AgCd2GaSe4 (I-42m) by r2SCAN+rVV10 -> single-crystal elastic constant C11 71.3 GPa, single-crystal elastic constant C12 51.2 GPa, single-crystal elastic constant C13 50.8 GPa, single-crystal elastic constant C33 65.4 GPa, single-crystal elastic constant C44 22.1 GPa, single-crystal elastic constant C66 23.4 GPa